Ir2HfIn (I4/mmm) | r²SCAN, for its lowest face | surface energy γ 1.73 J m⁻² | workfunction ϕ 4.40 eV